Simulation summary

Q: What does r2SCAN+D3(BJ) give for Mg3Bi2S2Cl8 (C2/m)?
A: The calculated direct gap E_g,dir is 2.370 eV.

Q: What does HSE06 give for C₂SiZr (#156)?
A: The calculated direct gap E_g,dir is 1.514 eV.

Q: What does PBE0 give for CuLi₂Sb (#216) (+2% uniaxial strain parallel to [111])?
A: The calculated direct gap E_g,dir is 2.074 eV.

Task: estimate the GW (G₀W₀@PBE) result for GaInP₂ (#156).
Answer: calculated direct gap E_g,dir 1.393 eV
Experimentally, Ga0.5In0.5P (alloy, F-43m) has a band gap of 1.9 eV (298 K, direct, random alloy (disordered Ga/In)).

Q: What does PBE0@PBE give for N₂NaNb (#166)?
A: The calculated direct gap E_g,dir is 3.183 eV.

Task: estimate the HSE06@PBE result for CaCd₂P₂ (#164) (in the CaZn₂P₂ lattice).
Answer: calculated direct gap E_g,dir 1.849 eV

Q: What does B3LYP give for AlGaN₅ScY₂ (#8)?
A: The calculated direct gap E_g,dir is 3.026 eV.

Task: estimate the LDA result for the (110) surface of NaAlAsI (Fmmm) (11.7 Å film).
Answer: calculated direct gap E_g,dir 0.671 eV